{"formula": "cubic SrSnO3", "sg": "Pm-3m", "xc": "MACE-MPA-0 (machine-learned potential)", "volume of the unit cell [Å³]": 69.38, "number of formula units Z": 1}
{"formula": "Zr4V3Fe3W2", "sg": "R-3m", "xc": "MACE-MPA-0 (machine-learned potential)", "volume of the unit cell (hexagonal axes) [Å³]": 1180, "number of formula units Z": 6}